DFT results

| Compound | Symmetry | Functional | Result |
|---|---|---|---|
| ZnO | Cmc2_1, no. 36 | PET-OMat-S (machine-learned potential) | unit cell volume 99.28 Å³; number of atoms in the cell 8 |
| LaBi2O4Cl | P4/mmm | revTPSS | unit cell volume (Z = 1) 141.6 Å³; volume per atom 17.70 Å³ |
| K2Ga3 | I4/mmm | r2SCAN | unit cell volume (Z = 4) 546.4 Å³ |
| TaMoSe4 | Cm | r2SCAN+D3(BJ) | unit cell volume 253.5 Å³; number of atoms in the cell 12 |
| Ti2GeAsTe2 | P-4m2 | rVV10 | unit cell volume 134.6 Å³; number of formula units Z 1 |
| In7P5As2 | R3m, no. 160 | r2SCAN | unit cell volume (hexagonal axes, 42 atoms) 1114 Å³; volume per atom 26.52 Å³ |
| CdZn2BeTe4 | Pmn2_1, no. 31 | r2SCAN+rVV10 | unit cell volume (16 atoms) 448.6 Å³ |
| Rb2PdF6 | P-3m1, no. 164 | BLYP | unit cell volume (9 atoms) 163.8 Å³; volume per atom 18.20 Å³ |